DFT results

Calculations on Na2U(PO4)2 in No. 147 with r2SCAN+U yield a magnetic moment of 0.15 μB/atom.

With r2SCAN+rVV10, we obtain for K2Sn2O3 in No. 199 a magnetic moment of 0.00 μB/atom.

Calculations on SrRu3O9 in No. 11 with r2SCAN yield a magnetic moment of 0.00 μB/atom.

Calculations on CrCo2Ru in No. 123 with r2SCAN yield a magnetic moment of 0.40 μB/atom.

With r2SCAN+rVV10, we obtain for TaSi2P4 in R3m (remark: the magnetic order is undecided) a magnetic moment of 0.00 μB/atom.

Calculations on CoTiF6 in No. 148 with r2SCAN+U yield a magnetic moment of 0.00 μB/atom.

Calculations on Rb2AgHg2Cl8 in C2/m with r2SCAN+rVV10 yield a magnetic moment of 0.00 μB/atom.

In the lab, unstrained MnCo2Sn (Fm-3m) shows a saturation moment per atom of 1.27 μB. Calculations on Heusler MnCo2Sn (+1% equibiaxial strain in (111)) with HSEsol yield a magnetic moment of 1.53 μB/atom.